## LaZrSbO6 (P-31c, trigonal)
r2SCAN results
occupation n_5s per Sb atom: 0.7
barycentre of the filled part of the Sb 5s band referenced to the valence band edge Ev: -7.02 eV
occupation n_5p per Sb atom: 1.0
barycentre of the filled part of the Sb 5p band referenced to the valence band edge Ev: -3.99 eV
occupation n_2p per O atom: 4.9
barycentre of the filled part of the O 2p band referenced to the valence band edge Ev: -1.64 eV

## C9H4Br3N (P2_1/c, monoclinic)
r2SCAN+rVV10 results
occupation n_2p per C atom: 2.7
barycentre of the filled part of the C 2p band referenced to the valence band edge Ev: -5.05 eV
occupation n_1s per H atom: 0.7
barycentre of the filled part of the H 1s band referenced to the valence band edge Ev: -6.01 eV
occupation n_2p per N atom: 3.5
barycentre of the filled part of the N 2p band referenced to the valence band edge Ev: -3.44 eV

## Mg2Rh3Ga (Cmmm, orthorhombic)
r2SCAN results
occupation n_4d per Rh atom: 8.7
Rh 4d-band center vs. EF (occupied states): -2.03 eV
occupation n_4s per Ga atom: 1.1
Ga 4s-band center vs. EF (occupied states): -7.00 eV
occupation n_4p per Ga atom: 2.3
Ga 4p-band center vs. EF (occupied states): -3.46 eV

## La6RhPt5 (C2/m)
r2SCAN results
occupation n_5d per Pt atom: 9.0
Pt 5d-band center vs. EF (occupied states): -3.35 eV

## LaCe2Cu2Al7 (R-3m)
r2SCAN results
occupation n_5d per La atom: 2.3
La 5d-band center vs. EF (occupied states): -2.27 eV
occupation n_4f per La atom: 0.2
La 4f-band center vs. EF (occupied states): -1.77 eV
occupation n_5d per Ce atom: 2.5
Ce 5d-band center vs. EF (occupied states): -1.95 eV

## Li6BeZrF12 (I41/amd)
r2SCAN results
occupation n_4d per Zr atom: 1.5
barycentre of the filled part of the Zr 4d band referenced to the valence band edge Ev: -2.68 eV
occupation n_2p per F atom: 5.7
barycentre of the filled part of the F 2p band referenced to the valence band edge Ev: -1.34 eV

## C28H14Cl2N4 (P-1)
r2SCAN+rVV10 results
occupation n_3p per Cl atom: 5.0
barycentre of the filled part of the Cl 3p band referenced to the valence band edge Ev: -4.20 eV

## Mn2Pt3Cu (Pmmm, orthorhombic)
r2SCAN results
occupation n_3d per Mn atom: 5.5
Mn 3d-band center vs. EF (occupied states): -3.10 eV
occupation n_5d per Pt atom: 9.1
Pt 5d-band center vs. EF (occupied states): -3.36 eV
occupation n_3d per Cu atom: 9.7
Cu 3d-band center vs. EF (occupied states): -2.30 eV

## Ti4PdIn5 (P4/mmm, tetragonal)
r2SCAN results
occupation n_3d per Ti atom: 2.9
Ti 3d-band center vs. EF (occupied states): -1.21 eV
occupation n_4d per Pd atom: 9.4
Pd 4d-band center vs. EF (occupied states): -3.19 eV
occupation n_5s per In atom: 1.1
In 5s-band center vs. EF (occupied states): -6.31 eV

## C2H10N2Nd2O16S4 (P-1, triclinic)
r2SCAN+rVV10 results
occupation n_2p per C atom: 2.9
barycentre of the filled part of the C 2p band referenced to the valence band edge Ev: -4.44 eV
occupation n_3p per S atom: 1.2
barycentre of the filled part of the S 3p band referenced to the valence band edge Ev: -5.90 eV
occupation n_2p per O atom: 4.9
barycentre of the filled part of the O 2p band referenced to the valence band edge Ev: -2.60 eV

## K4P2O6·4H2O (Cc)
r2SCAN results
occupation n_3p per K atom: 6.0
barycentre of the filled part of the K 3p band referenced to the valence band edge Ev: -11.97 eV
occupation n_1s per H atom: 0.4
barycentre of the filled part of the H 1s band referenced to the valence band edge Ev: -7.27 eV
occupation n_3p per P atom: 1.5
barycentre of the filled part of the P 3p band referenced to the valence band edge Ev: -4.89 eV

## Hf5Al3 (P63/mcm)
r2SCAN results
occupation n_5d per Hf atom: 3.0
Hf 5d-band center vs. EF (occupied states): -1.49 eV
occupation n_3p per Al atom: 2.5
Al 3p-band center vs. EF (occupied states): -2.02 eV

## Ca2PtIn (Amm2, orthorhombic)
r2SCAN results
occupation n_5d per Pt atom: 9.4
Pt 5d-band center vs. EF (occupied states): -2.87 eV
occupation n_5s per In atom: 1.6
In 5s-band center vs. EF (occupied states): -5.67 eV
occupation n_5p per In atom: 2.9
In 5p-band center vs. EF (occupied states): -2.04 eV

## La2Ir3PtAs4 (P-4m2, tetragonal)
r2SCAN results
occupation n_5d per La atom: 2.2
La 5d-band center vs. EF (occupied states): -2.95 eV
occupation n_4f per La atom: 0.2
La 4f-band center vs. EF (occupied states): -1.95 eV
occupation n_5d per Ir atom: 7.9
Ir 5d-band center vs. EF (occupied states): -3.14 eV

## C16H12N2O3 (P-1, triclinic)
r2SCAN+rVV10 results
occupation n_2p per C atom: 2.7
barycentre of the filled part of the C 2p band referenced to the valence band edge Ev: -4.90 eV
occupation n_1s per H atom: 0.7
barycentre of the filled part of the H 1s band referenced to the valence band edge Ev: -5.68 eV
occupation n_2p per O atom: 4.4
barycentre of the filled part of the O 2p band referenced to the valence band edge Ev: -3.53 eV

## Li2Mn(SO4)2 (P21/c)
r2SCAN+U results
occupation n_3d per Mn atom: 5.2
barycentre of the filled part of the Mn 3d band referenced to the valence band edge Ev: -1.84 eV
occupation n_3p per S atom: 1.2
barycentre of the filled part of the S 3p band referenced to the valence band edge Ev: -7.12 eV
occupation n_2p per O atom: 5.0
barycentre of the filled part of the O 2p band referenced to the valence band edge Ev: -3.83 eV

## LaCe2Pd4Ge2Si2 (Immm, orthorhombic)
r2SCAN results
occupation n_4p per Ge atom: 2.9
Ge 4p-band center vs. EF (occupied states): -2.36 eV
occupation n_3p per Si atom: 2.8
Si 3p-band center vs. EF (occupied states): -3.28 eV

## Ca2Rh3IrAs4 (P-4m2)
r2SCAN results
occupation n_4d per Rh atom: 8.4
Rh 4d-band center vs. EF (occupied states): -3.02 eV
occupation n_5d per Ir atom: 8.0
Ir 5d-band center vs. EF (occupied states): -3.26 eV
occupation n_4s per As atom: 1.6
As 4s-band center vs. EF (occupied states): -12.11 eV

## C18H14Cl4N2O6 (P-1)
r2SCAN+rVV10 results
occupation n_2p per C atom: 2.6
barycentre of the filled part of the C 2p band referenced to the valence band edge Ev: -5.27 eV
occupation n_1s per H atom: 0.6
barycentre of the filled part of the H 1s band referenced to the valence band edge Ev: -6.46 eV
occupation n_2p per O atom: 4.8
barycentre of the filled part of the O 2p band referenced to the valence band edge Ev: -2.97 eV

## Y2Pd5Sn2 (P4/mmm, tetragonal)
r2SCAN results
occupation n_4d per Y atom: 1.9
Y 4d-band center vs. EF (occupied states): -2.56 eV
occupation n_4d per Pd atom: 9.4
Pd 4d-band center vs. EF (occupied states): -3.05 eV
occupation n_5s per Sn atom: 1.3
Sn 5s-band center vs. EF (occupied states): -8.29 eV

## Ag6Al5 (Cm, monoclinic)
r2SCAN results
occupation n_4d per Ag atom: 9.8
Ag 4d-band center vs. EF (occupied states): -5.57 eV
occupation n_3p per Al atom: 2.4
Al 3p-band center vs. EF (occupied states): -4.16 eV

## Cu2NiF6 (C2/c, monoclinic)
r2SCAN+U results
occupation n_3d per Cu atom: 9.1
barycentre of the filled part of the Cu 3d band referenced to the valence band edge Ev: -2.81 eV
occupation n_3d per Ni atom: 8.1
barycentre of the filled part of the Ni 3d band referenced to the valence band edge Ev: -1.49 eV
occupation n_2p per F atom: 5.7
barycentre of the filled part of the F 2p band referenced to the valence band edge Ev: -2.91 eV

## Rb2Cr2GeSe6 (C2/m, monoclinic)
r2SCAN+rVV10 results
occupation n_4p per Rb atom: 6.0
barycentre of the filled part of the Rb 4p band referenced to the valence band edge Ev: -11.40 eV
occupation n_3d per Cr atom: 4.7
barycentre of the filled part of the Cr 3d band referenced to the valence band edge Ev: -1.89 eV
occupation n_4s per Ge atom: 1.4
barycentre of the filled part of the Ge 4s band referenced to the valence band edge Ev: -8.80 eV

## C16H14NPS2 (Pc, monoclinic)
r2SCAN+rVV10 results
occupation n_2p per N atom: 3.0
barycentre of the filled part of the N 2p band referenced to the valence band edge Ev: -6.42 eV
occupation n_3p per S atom: 4.0
barycentre of the filled part of the S 3p band referenced to the valence band edge Ev: -2.53 eV